Calculated properties

| formula | symmetry | case | theory | remark | result |
|---|---|---|---|---|---|
| B2S6Sr3 | C2/c, #15 | interstitial sulfur (S_i), in the growth that favours it most | r2SCAN with HSE06 band edges | further charges may be stable | formation energy with Fermi level at valence band top (charge 0) 0.90 eV; formation energy with Fermi level at valence band top (charge -2) 4.48 eV |
| SiB3 | Imma | Ga on Si's site, site 8h at 0 0.15 0.0, in the growth that favours it most | r2SCAN with HSE06 band edges | further charges may be stable | formation energy with Fermi level at valence band top (charge 0) 0.82 eV; formation energy with Fermi level at valence band top (charge -1) 1.91 eV |
| BiO6VZn2 | P-1, #2 | zinc monovacancy (v_Zn), site 2i at 0.28 0.91 0.59, in the growth that favours it most | r2SCAN with HSE06 band edges | further charges may be stable | formation energy with Fermi level at valence band top (charge +4) 2.13 eV; formation energy with Fermi level at valence band top (charge +2) 1.65 eV; formation energy with Fermi level at valence band top (charge +1) 2.72 eV; formation energy with Fermi level at valence band top (charge 0) 4.17 eV; formation energy with Fermi level at valence band top (charge -1) 4.75 eV; formation energy with Fermi level at valence band top (charge -2) 6.07 eV |
| GeK2Se3 | P-1, #2 | barium atom occupying a potassium lattice site (Ba_K), site 2i at 0.1 0.2 0.12, in the growth that favours it most | r2SCAN+rVV10 with HSE06 band edges | - | formation energy with Fermi level at valence band top (charge +1) -0.93 eV; formation energy with Fermi level at valence band top (charge -1) 3.22 eV |
| pseudowollastonite-type O3SiSr | - | interstitial silicon (Si_i), in the growth that favours it most | r2SCAN with HSE06 band edges | further charges may be stable | formation energy with Fermi level at valence band top (charge +4) -9.36 eV; formation energy with Fermi level at valence band top (charge +3) -5.95 eV; formation energy with Fermi level at valence band top (charge +2) -4.11 eV; formation energy with Fermi level at valence band top (charge +1) 0.33 eV; formation energy with Fermi level at valence band top (charge 0) 5.13 eV |
| C8H8O2 | P21/c, #14 | carbon monovacancy (V_C), site 4e at 0.16 0.02 0.38, in equilibrium with the phases into which the crystal would decompose | r2SCAN+rVV10 with HSE06 band edges | - | formation energy with Fermi level at valence band top (charge +1) 0.47 eV; formation energy with Fermi level at valence band top (charge 0) 0.66 eV |
| Au2O3 | Fdd2, #43 | nitrogen atom occupying an oxygen lattice site (N_O), site 16b at 0.02 0.33 0.13, in equilibrium with the phases into which the crystal would decompose | r2SCAN with HSE06 band edges | - | formation energy with Fermi level at valence band top (charge 0) 3.39 eV; formation energy with Fermi level at valence band top (charge -1) 5.33 eV |
| Cd4Se3Te | R3m, #160 | antisite selenium on the cadmium sublattice (Se_Cd), site 3a at 0 0 0.49, in the growth that favours it most | r2SCAN+rVV10 with HSE06 band edges | further charges may be stable | formation energy with Fermi level at valence band top (charge +2) 2.91 eV; formation energy with Fermi level at valence band top (charge +1) 2.44 eV; formation energy with Fermi level at valence band top (charge 0) 2.27 eV; formation energy with Fermi level at valence band top (charge -1) 3.23 eV; formation energy with Fermi level at valence band top (charge -2) 4.20 eV |